V5Pd4Pt (P4/mmm, tetragonal) by r2SCAN meta-GGA → E above hull 81 meV atom⁻¹, E_coh per atom 4.85 eV/atom, DOS at EF 1.00 per eV per atom, band-structure Sommerfeld coefficient γ_band 23.6 mJ/(mol K²), calculated density 10.21 g/cc, formation enthalpy with spin-orbit coupling -0.302 eV/atom
Cu4Te2SeS (I-42m) by r2SCAN meta-GGA → E above hull 9 meV atom⁻¹, E_coh per atom 3.36 eV/atom, DOS at EF 0.62 per eV per atom, band-structure Sommerfeld coefficient γ_band 11.60 mJ/(mol K²), calculated density 5.99 g/cc, formation enthalpy with spin-orbit coupling -0.163 eV/atom
Er5Tl3 (I4/mcm) by r2SCAN meta-GGA (remark: 4f levels left out) → E above hull 27 meV atom⁻¹, DOS at EF 0.43 per eV per atom, band-structure Sommerfeld coefficient γ_band 8.16 mJ/(mol K²), calculated density 10.83 g/cc, formation enthalpy with spin-orbit coupling -0.453 eV/atom
CrPdAs (Pnma, orthorhombic) by r2SCAN meta-GGA → E above hull 17 meV atom⁻¹, E_coh per atom 3.82 eV/atom, DOS at EF 0.28 per eV per atom, band-structure Sommerfeld coefficient γ_band 1.95 mJ/(mol K²), calculated density 8.32 g/cc
La6PtIn2 (P-62m) by r2SCAN meta-GGA → E above hull 26 meV atom⁻¹, E_coh per atom 4.40 eV/atom, DOS at EF 0.86 per eV per atom, band-structure Sommerfeld coefficient γ_band 18.27 mJ/(mol K²), calculated density 7.16 g/cc, formation enthalpy with spin-orbit coupling -0.612 eV/atom
MgCo2Sn4 (R-3m, rhombohedral) by r2SCAN meta-GGA → E above hull 72 meV atom⁻¹, E_coh per atom 3.44 eV/atom, DOS at EF 0.49 per eV per atom, band-structure Sommerfeld coefficient γ_band 8.12 mJ/(mol K²), calculated density 7.25 g/cc, formation enthalpy with spin-orbit coupling 0.017 eV/atom
Ca3Ag2Au (Cmmm) by r2SCAN meta-GGA → E above hull 31 meV atom⁻¹, E_coh per atom 3.03 eV/atom, DOS at EF 0.76 per eV per atom, band-structure Sommerfeld coefficient γ_band 10.80 mJ/(mol K²), calculated density 6.02 g/cc, formation enthalpy with spin-orbit coupling -0.467 eV/atom
CoTe (R3m, rhombohedral) by r2SCAN meta-GGA → E above hull 155 meV atom⁻¹, E_coh per atom 3.47 eV/atom, DOS at EF 0.86 per eV per atom, band-structure Sommerfeld coefficient γ_band 4.04 mJ/(mol K²), calculated density 8.08 g/cc, formation enthalpy with spin-orbit coupling 0.036 eV/atom [experiment: CoTe (B8, P63/mmc): density 8.77 g/cm³; CoTe (NiAs type, P63/mmc): formation enthalpy -37.6 kJ/mol (298 K)]